DFT results

NbFeNiIr (space group Pmmm) by r2SCAN meta-GGA → elastic stiffness C44 146 GPa, elastic stiffness C55 150 GPa, elastic stiffness C66 170 GPa
Ba3Al2ZrO8 (space group P-3m1) by r2SCAN meta-GGA → elastic stiffness C11 213 GPa, elastic stiffness C12 65.3 GPa, elastic stiffness C13 50.5 GPa, elastic stiffness C33 229 GPa, elastic stiffness C44 41.3 GPa, elastic stiffness C14 -11.3 GPa
Mg2Ni3Sn (space group R-3m) by r2SCAN meta-GGA → elastic stiffness C11 190 GPa, elastic stiffness C12 63.4 GPa, elastic stiffness C13 79.9 GPa, elastic stiffness C33 231 GPa, elastic stiffness C44 57.1 GPa, elastic stiffness C14 16.5 GPa
Pd5Pt4Si4 (space group I4/m) by r2SCAN meta-GGA → elastic stiffness C16 8.1 GPa
Sc3Zn3Al (space group Imm2) by r2SCAN meta-GGA → elastic stiffness C44 71.6 GPa, elastic stiffness C55 40.9 GPa, elastic stiffness C66 70.8 GPa
TaNbC (space group C2/m) by r2SCAN meta-GGA → elastic stiffness C46 8.2 GPa
La4As2SeS (space group Imma) by r2SCAN+rVV10 → elastic stiffness C44 28.4 GPa, elastic stiffness C55 28.3 GPa, elastic stiffness C66 78.8 GPa
La3NiPt2Sn3 (space group P-62m) by r2SCAN meta-GGA → elastic stiffness C11 144 GPa, elastic stiffness C12 56.1 GPa, elastic stiffness C13 74.8 GPa, elastic stiffness C33 155 GPa, elastic stiffness C44 49.5 GPa
Mg10AuBi4 (space group I4/m) by r2SCAN+rVV10 → elastic stiffness C16 3.4 GPa
SrAcTcN4 (space group P2_1/m) by r2SCAN meta-GGA → elastic stiffness C46 -12.4 GPa
C12H12N4O4Zn (space group P-1) by r2SCAN+rVV10 → elastic stiffness C24 6.6 GPa, elastic stiffness C25 -0.9 GPa, elastic stiffness C26 -1.9 GPa, elastic stiffness C34 3.2 GPa, elastic stiffness C35 0.0 GPa, elastic stiffness C36 -0.9 GPa
YPd4Pt (space group C2/m) by r2SCAN meta-GGA → elastic stiffness C11 235 GPa, elastic stiffness C12 119 GPa, elastic stiffness C13 113 GPa, elastic stiffness C22 228 GPa, elastic stiffness C23 118 GPa, elastic stiffness C33 266 GPa
Ag6(AsF6)F6 (space group R-3) by r2SCAN meta-GGA → elastic stiffness C15 0.7 GPa
LaIr2O6 (space group P-31m) by r2SCAN meta-GGA → elastic stiffness C11 237 GPa, elastic stiffness C12 158 GPa, elastic stiffness C13 117 GPa, elastic stiffness C33 159 GPa, elastic stiffness C44 55.3 GPa, elastic stiffness C15 14.8 GPa
HfTi2 (space group P6/mmm) by r2SCAN meta-GGA → elastic stiffness C11 176 GPa, elastic stiffness C12 60.9 GPa, elastic stiffness C13 57.5 GPa, elastic stiffness C33 247 GPa, elastic stiffness C44 63.5 GPa
C10H15NO2S (space group P2_1) by r2SCAN+rVV10 → elastic stiffness C11 19.6 GPa, elastic stiffness C12 7.1 GPa, elastic stiffness C13 6.2 GPa, elastic stiffness C22 17.4 GPa, elastic stiffness C23 7.0 GPa, elastic stiffness C33 26.3 GPa